DFT results

| formula | space group | theory | result |
|---|---|---|---|
| YHf₂N₃ | P6₃mc | r²SCAN | unit-cell volume 149.4 Å³; number of atoms in the cell 12 |
| NiRhIO6 | P-31c | r²SCAN | conventional cell volume (Z = 2) 195.7 Å³ |
| MoSi₃C₄ | P3m1 | r²SCAN | unit cell volume (Z = 2) 175.0 Å³ |
| Mg₂MnN₃ | P1̄ | PET-OMat-S (machine-learned potential) | cell volume 144.7 Å³; number of atoms in the cell 12 |
| SrAl₂TiO₆ | P4/mmm | r²SCAN | volume of the conventional unit cell 98.05 Å³; number of formula units Z 1 |
| ordered NaCl₀.₇₅Br₀.₂₅ | Pm3̄m | MACE-MPA-0+D3(BJ) (machine-learned potential) | cell volume (8 atoms) 182.8 Å³; volume per atom 22.85 Å³ |
| WSi5C6 | C222 | r²SCAN | unit-cell volume 262.1 Å³; number of formula units Z 2; volume per atom 10.92 Å³ |
| face-centered cubic Pt | - | LDA | volume of the unit cell (4 atoms) 58.86 Å³ |